Q: What does HSE give for a randomly mixed alloy of Sr0.625Ca0.375V3O7 [#62]?
A: The calculated E_gap is 3.8 eV.

Task: estimate the r²SCAN result for N_O–Si_La in hexagonal La2O3 (remark: N_O–Si_La(+6) may not be converged; the host may rearrange around N_O(+5); N_O(+5) may not be converged).
Answer: association energy (> 0 is attractive) for (N_O-Si_La)^+6 formed from N_O^+5 + Si_La^+1 0.68 eV

Task: estimate the r²SCAN result for GaSn3Sr2Zn4 [#115].
Answer: ε_2 at 0.5 eV excluding the intraband (Drude) term 39, ε_2 at 0.75 eV excluding the intraband (Drude) term 19, ε_2 at 1 eV excluding the intraband (Drude) term 13, ε_2 at 1.25 eV excluding the intraband (Drude) term 11, ε_2 at 1.5 eV excluding the intraband (Drude) term 17 and ε_2 at 2 eV excluding the intraband (Drude) term 22

Task: estimate the GGA-PBEsol result for CuNi2Sr2 [#71].
Answer: lowest optical phonon frequency at Γ (imaginary shown as negative) 95.60 cm-1, EPC constant λ 0.199 and electron mean free path at 300 K 12.09 nm

Q: What does r²SCAN give for Ni3In2Bi [P6/mmm] (P6/mmm order with 33% unlike pairs) (remark: doubtful: a label or description may not fit the structure that was computed)?
A: The near-Fermi-level density of states (DOS, window half-width ≈ 0.4 eV) is 0.473 states/eV per atom and the E − E(P-6m2 ordering) is 24.98 meV/atom.

Q: What does r²SCAN+rVV10 give for C6H16AuBF4N4 [#15]?
A: The electron band mass is 0.78 m_0.

Task: estimate the AM05 result for Ba3O14Sb4Sr [#38] (remark: doubtful: it includes the strain energy of another functional's geometry).
Answer: mixing energy relative to Sr2Sb2O7 and Ba2Sb2O7 in the Cmcm structure 1.021 meV/atom

Q: What does HSE give for Cl_S–V_S in zinc-blende SZn (remark: the host may rearrange around Cl_S–v_S(0))?
A: The association energy (> 0 is attractive) for (Cl_S-V_S)^0 formed from Cl_S^+1 + V_S^-1 is 0.74 eV.

Task: estimate the r²SCAN+rVV10 result for MoS4W [#38].
Answer: electron band mass 0.69 m_0

Task: estimate the HSE result for Cd3Fe2Y4 [#10] (remark: doubtful: it relaxed to a cell whose proportions differ from the given one's by over 8%).
Answer: magnetic moment 0.4 Bohr magnetons per atom

Q: What does r²SCAN+rVV10 shifted to the HSE06 gap give for Cl5CsSrTl2 [#71]?
A: The RI (long-wavelength limit) is 1.77, the ion-clamped dielectric constant is 3.12, the RI at 589 nm is 1.81, the birefringence in the long-wavelength limit is 0.057, the birefringence Δn at 589 nm is 0.063 and the V_d is 28.

Q: What does r²SCAN+rVV10 give for C10H8N4O3S [#4]?
A: The a-axis hole mass m_h,a is 6.8 m_0 and the effective hole mass parallel to b is 7.3 m_0.

Q: What does HSE give for CuFrS3 [#15]?
A: The calculated E_g^dir is 2.14 eV, the calculated E_g^SOC is 1.93 eV and the calculated E_g^dir (with SOC) is 2.14 eV.

Task: estimate the rev-vdW-DF2 result for HfS4Se2Sn3Te2 [#8] (ε_biax = -2.4% in the (001) plane, all other strains zero).
Answer: near-Fermi-level density of states (DOS, window half-width ≈ 0.4 eV) 0.276 states/eV per atom, E(ε) − E(0) 7.648 meV/atom and average in-plane stress (tensile positive) -1.968 GPa

Q: What does r²SCAN with HSE06 band edges give for a ZrSi2 contact on InP(001) (remark: this method failed a lab check: a barrier's change between two contacts on one III–V crystal; this method failed a lab check: a barrier's change between two nitrides or other such compounds on Si or Ge)?
A: The Schottky barrier Φ_n is 0.29 eV and the Schottky barrier Φ_p is 1.04 eV.

Task: estimate the HISS result for CoNb10Rh [#12].
Answer: volume 17 Å³/atom

Task: estimate the band alignment in G0W0 (on r²SCAN's bands) result for a (010)-oriented AlSbTeZn surface [#25] (remark: from the mean of two faces 0.4 eV apart).
Answer: G0W0 ionization potential of the most stable surface 5.60 eV and surface electron affinity χ at the G_0W_0 level 3.99 eV

Q: What does r²SCAN give for Ba3Sr [P2/m]?
A: The theoretical density is 3.26 g/cm³.

Task: estimate the r²SCAN result for CaRhSi2 [#62].
Answer: D(E_F) 0.45 per eV per atom

Task: estimate the r²SCAN+rVV10 result for BaNiSr [#11].
Answer: magnitude of C_Q(Sr) 32.4 MHz, position of the highest-frequency peak in the strontium NQR spectrum 5.23 MHz, main component V_zz of the EFG tensor at Ni -1.52 ×10²¹ V/m², η of the EFG at Ni 0.79, magnitude of C_Q(Ni) 5.95 MHz and position of the highest-frequency peak in the nickel NQR spectrum 3.27 MHz

Task: estimate the r²SCAN result for Co2GaIr2Mn2Si [#115].
Answer: absolute value of the spin moment μ_S at the Co site (SOC included) 1.35 Bohr magnetons and spin contribution to the total magnetic moment with SOC 9.14 μB per formula unit

Task: estimate the PBEsol+U result for melilite-type Eu2MgO7Si2.
Answer: largest thickness-shear coupling k² 0.1 %, maximum effective transverse piezoelectric coefficient e_31,f 0.15 C/m2 and highest figure of merit for piezoelectric energy harvesting 0.35 GPa

Q: What does LDA give for stannite Ag2GeS4Zn?
A: The enthalpy of formation is -0.5 eV per atom.
As measured, Ag2GeS4Zn (phase not stated) has a formation enthalpy of -449.2 kJ/mol (298 K).

Task: estimate the PET-OMat-S (machine-learned potential) result for IrTa2W2 [#139].
Answer: enthalpy of formation -0.2 eV per atom